1. AuSr (Cmcm, no. 63): r²SCAN unscreened Drude plasma energy 4.45 eV, minimum unscreened plasma energy over polarizations 3.75 eV, lowest plasmon frequency 2.34 eV, spectral width of the transmission window above the plasmon 0.00 eV, plasmonic figure of merit −ε′/ε″ at 633 nm 0.79, solar absorptance of an opaque sample 43 %